Computed values

- wurtsalt ZnZrN2: r²SCAN's bands fitted to HSE06's (with spin-orbit coupling) band gap of the bands used, in HSE06 with spin-orbit coupling 3.22 eV
- Ca6Ni2In in #71: r2SCAN states at the Fermi level per eV per atom of its element (Ca 3d) 0.38, states at the Fermi level per eV per atom of its element (Ni 3d) 0.38, states at the Fermi level per eV per atom of its element (In 5s) 0.025, states at the Fermi level per eV per atom of its element (In 5p) 0.70
- RuCo4Al5 in #65, (001) plane strained biaxially by -2.4%: PBEsol density of states within about 0.2 eV of the Fermi level 0.363 states/eV per atom, energy relative to the unstrained cell 16.40 meV/atom, mean in-plane stress, positive in tension -9.104 GPa
- Ta2W3Mo2 in R-3m: r2SCAN elastic constant (C11) 431 GPa, elastic constant (C12) 188 GPa, elastic constant (C13) 211 GPa, elastic constant (C33) 388 GPa, elastic constant (C44) 138 GPa, elastic constant (C14) -19.4 GPa
- monoclinic HfO2 in P21/c, In on Hf's site next to La on Hf's site: HSE06 (remark: the host may rearrange around In_Hf–La_Hf(0)) binding energy (positive if they attract) (between neutral defects) 1.23 eV
- Mg4MnO5 in #12, at 600 kelvin: r²SCAN+U lattice thermal conductivity 8.0 W/(m K), isotopically pure lattice thermal conductivity 8.1 W/(m K), lattice thermal conductivity in 100 nm grains 5.9 W/(m K), lattice thermal diffusivity 2.0 mm²/s, isochoric heat capacity 4.00 MJ/(m³ K), heat capacity weighted anharmonic linewidth percent of frequency 3.1
- Cs2Tl2Te2Se in C2/m: r²SCAN+rVV10 field gradient Vzz (Te) -19.1 ×10²¹ V/m², field gradient's asymmetry (Te) 0.09, field gradient Vzz (Se) 49.4 ×10²¹ V/m², field gradient's asymmetry (Se) 0.03
- CuAlZrS4 in Imma: HSE06+SOC undoped carriers of each sign (600 K) 9.1e+15 per cm³, undoped carriers of each sign (900 K) 3.3e+17 per cm³
- HfSiO4, Mg migration by the interstitial mechanism, zircon-type, charge +2: RPA+ on r²SCAN's orbitals (remark: this method missed its lab check) migration barrier (along [0 0 1]) 0.34 eV
- LiLaP4O12 in C2/c: r2SCAN distance to the next conduction band 0.00 eV, hole mass 32 m_e, hole density of states mass 22 m_e, effective density of valence states at 300 K 2.7e+21 per cm³, distance to the next valence band 0.00 eV
- amorphous Hf64Al36 oxide: r²SCAN+rVV10 (remark: a learned potential made the glass) density 7.642 g/cm³, Young's modulus 147.566 GPa, mean coordination of the cations 5.689, mean bond length 2.023 Å, formation energy -3.551 eV/atom
- Mg3Pt2Ga4 in #12: r2SCAN elastic constant (C11) 158 GPa, elastic constant (C12) 59.8 GPa, elastic constant (C13) 80.1 GPa, elastic constant (C22) 178 GPa, elastic constant (C23) 82.4 GPa, elastic constant (C33) 130 GPa
- Ca3SeS2 in #71: r2SCAN hole Frohlich coupling 1.82, hole polaron binding 73 meV, hole polaron mass 0.89 m_e, mean longitudinal polar phonon 39 meV
- BPS4 in I222: r²SCAN+rVV10 and r²SCAN mean longitudinal polar phonon 70 meV
- Sr7Cu8FeO16 in #42: r²SCAN+U calculated band gap 0.5 eV
- MoGeAs in #12: r2SCAN elastic constant (C44) 129 GPa, elastic constant (C55) 105 GPa, elastic constant (C66) 92.3 GPa, elastic constant (C15) 9.2 GPa, elastic constant (C25) 19.6 GPa, elastic constant (C35) -14.1 GPa
- Rb2ReH9 in P-62m: HSE06 calculated least direct gap 6.40 eV, calculated band gap with spin-orbit coupling 6.10 eV, calculated least direct gap with spin-orbit coupling 6.21 eV
- Sn3S2Se4 in #164: optB88-vdW (remark: doubtful: it includes the strain energy of another functional's geometry) energy of formation -0.4 eV per atom
- HfGeMoO6 in #102: r²SCAN+U nearest neighbours (Ge–O) 1.90 Å, nearest neighbours (Mo–O) 2.02 Å, nearest neighbours (Hf–O) 2.06 Å
- CaV2O5 in #59: BEEF-vdW (remark: not the ground state; doubtful: it includes the strain energy of another functional's geometry) energy of formation -2.7 eV per atom
- TbH2Br in #166: r²SCAN+rVV10 and r²SCAN mean longitudinal polar phonon 81 meV
- Ta2PtC in #166: r2SCAN colour CIELAB (L*) 77, colour CIELAB (a*) 3, colour CIELAB (b*) 5, colour CIELAB (C*) 6
- 68.4HfO2·23Lu2O3·8.6Al2O3 glass: r²SCAN+rVV10 (remark: a learned potential made the glass) density 8.724 g/cm³, Young's modulus 142.345 GPa, mean coordination of the cations 6.027, mean bond length 2.119 Å, formation energy -3.697 eV/atom
- CrNiPt2 in P4/mmm: r2SCAN volume 14 Å³ per atom
- Y4PdPSe2 in #10: r2SCAN wavelength (dip in reflectance) 630 nm, reflectance (dip in reflectance) 19 %
- NiRuIr2 in #123: r2SCAN absorption of a small sphere in water (400 to 700 nm) 7.3 μm²/μm³, absorption of a small sphere in water (700 to 1350 nm) 1.8 μm²/μm³
- Ga2TeSeS in #9: r²SCAN+SOC r2SCAN gap with the coupling 0.71 eV
- Zn3V2Si4O14 in #15: r²SCAN+U energy of formation -2.6 eV per atom
- Ba2ZnGa3Ge4 in #115: r2SCAN nearest neighbours (Ga–Ge) 2.57 Å, nearest neighbours (Zn–Ge) 2.68 Å, nearest neighbours (Ba–Zn) 3.44 Å
- CsCoScSe3 in Cmcm: r²SCAN+rVV10 quadrupole coupling size (Co) 8.37 MHz, highest NQR line (Co) 1.70 MHz, field gradient Vzz (Sc) 1.64 ×10²¹ V/m², field gradient's asymmetry (Sc) 0.10, quadrupole coupling size (Sc) 8.74 MHz, highest NQR line (Sc) 1.87 MHz
- GaTiSbO6 in P42nm: r2SCAN (remark: signs depend on the cell's orientation) piezoelectric stress coefficient (e15) -0.23 C/m², piezoelectric stress coefficient (e31) -0.33 C/m², piezoelectric stress coefficient (e33) 0.04 C/m²
- skippenite (Bi2TeSe2) in #166, vacancy on the Se sublattice: HSE06 transition level above valence band (+2/0) 0.96 eV, transition level below conduction band (+2/0) 0.24 eV